Computed values

[r²SCAN shifted to the HSE06 gap] Ag2CdGeS4 (Pna21): static refractive index n(0) = 2.44, electronic contribution to the dielectric constant = 5.93, refractive index at 589 nm = 2.72, birefringence Δn at long wavelengths = 0.039, 589 nm birefringence = 0.055, E_onset (direct absorption, α = 1/μm) = 2.06 eV
[r²SCAN+rVV10 shifted to the HSE06 gap] Sr2SnS3 (Immm): static refractive index n(0) = 2.69, electronic contribution to the dielectric constant = 7.23, refractive index at 589 nm = 3.65, birefringence Δn at long wavelengths = 0.505, 589 nm birefringence = 2.294, E_onset (direct absorption, α = 1/μm) = 2.19 eV
[r²SCAN+rVV10 shifted to the HSE06 gap] CuPSe₃ (C2/m, #12): static refractive index n(0) = 4.17, electronic contribution to the dielectric constant = 17.4, birefringence Δn at long wavelengths = 2.330, 589 nm birefringence = 1.485, E_onset (direct absorption, α = 1/μm) = 1.02 eV
[r²SCAN+U+rVV10 shifted to the HSE06 gap] WCs₂Br₄F₂ (C2/m, #12): static refractive index n(0) = 1.88, electronic contribution to the dielectric constant = 3.55, refractive index at 589 nm = 1.95, birefringence Δn at long wavelengths = 0.194, 589 nm birefringence = 0.247, E_onset (direct absorption, α = 1/μm) = 2.81 eV
[r²SCAN+rVV10 shifted to the HSE06 gap] KYCl4 (P2/c): static refractive index n(0) = 1.67, electronic contribution to the dielectric constant = 2.80, refractive index at 589 nm = 1.70, birefringence Δn at long wavelengths = 0.040, 589 nm birefringence = 0.044, Abbe number = 41
[r²SCAN+rVV10 shifted to the HSE06 gap] CaBaTe₂ (I4₁/amd, #141): static refractive index n(0) = 2.38, electronic contribution to the dielectric constant = 5.68, refractive index at 589 nm = 2.58, birefringence Δn at long wavelengths = 0.004, 589 nm birefringence = 0.014, E_onset (direct absorption, α = 1/μm) = 2.74 eV
[r²SCAN+rVV10 shifted to the HSE06 gap] C2H6AlCl3Se (Pbcm): static refractive index n(0) = 1.69, electronic contribution to the dielectric constant = 2.84, refractive index at 589 nm = 1.71, birefringence Δn at long wavelengths = 0.049, 589 nm birefringence = 0.050, Abbe number = 44
[r²SCAN shifted to the HSE06 gap] Nb₂LiNaTe₄ (P-3m1, #164): static refractive index n(0) = 3.72, electronic contribution to the dielectric constant = 13.8, refractive index at 589 nm = 4.02, birefringence Δn at long wavelengths = 0.851, 589 nm birefringence = 1.134, E_onset (direct absorption, α = 1/μm) = 1.15 eV
[r²SCAN+rVV10 shifted to the HSE06 gap] HgAg₂SiTe₂Se₂ (Fmm2, #42): static refractive index n(0) = 3.06, electronic contribution to the dielectric constant = 9.34, refractive index at 589 nm = 3.35, birefringence Δn at long wavelengths = 0.344, 589 nm birefringence = 0.653, E_onset (direct absorption, α = 1/μm) = 0.96 eV
[r²SCAN+U+rVV10 shifted to the HSE06 gap] CsFeBr4 (Pnma): static refractive index n(0) = 1.84, electronic contribution to the dielectric constant = 3.39, refractive index at 589 nm = 1.94, birefringence Δn at long wavelengths = 0.023, 589 nm birefringence = 0.025, Abbe number = 9.3
[r²SCAN shifted to the HSE06 gap] Ca2MgSi2O7 (P-421m): static refractive index n(0) = 1.64, electronic contribution to the dielectric constant = 2.68, refractive index at 589 nm = 1.65, birefringence Δn at long wavelengths = 0.009, 589 nm birefringence = 0.009, Abbe number = 64; vs lab value: refractive index 1.63 (akermanite, at 589 nm, single value for birefringent crystal), size of the birefringence 0.006 (åkermanite)
[r²SCAN+rVV10 shifted to the HSE06 gap] KOsOCl4 (C2/m): static refractive index n(0) = 2.55, electronic contribution to the dielectric constant = 6.48, birefringence Δn at long wavelengths = 1.008, 589 nm birefringence = 3.577, E_onset (direct absorption, α = 1/μm) = 1.54 eV
[r²SCAN+U shifted to the HSE06 gap] WLaSrBaO₆ (P-1, #2): static refractive index n(0) = 2.19, electronic contribution to the dielectric constant = 4.79, refractive index at 589 nm = 2.02, birefringence Δn at long wavelengths = 0.050, 589 nm birefringence = 0.152, E_onset (direct absorption, α = 1/μm) = 1.60 eV
[r²SCAN+rVV10 shifted to the HSE06 gap] Tl4ErY3S8 (R-3m): static refractive index n(0) = 2.57, electronic contribution to the dielectric constant = 6.59, refractive index at 589 nm = 2.74, birefringence Δn at long wavelengths = 0.088, 589 nm birefringence = 0.109, E_onset (direct absorption, α = 1/μm) = 3.33 eV
[r²SCAN+U shifted to the HSE06 gap] VTiSrO₅ (C2/c, #15): static refractive index n(0) = 2.15, electronic contribution to the dielectric constant = 4.61, refractive index at 589 nm = 2.35, birefringence Δn at long wavelengths = 0.125, 589 nm birefringence = 0.204, E_onset (direct absorption, α = 1/μm) = 2.13 eV
[r²SCAN shifted to the HSE06 gap + SOC] IrNa₂H₅ (Pnma, #62): static refractive index n(0) = 2.00, electronic contribution to the dielectric constant = 4.00, refractive index at 589 nm = 2.06, birefringence Δn at long wavelengths = 0.045, 589 nm birefringence = 0.057, Abbe number = 22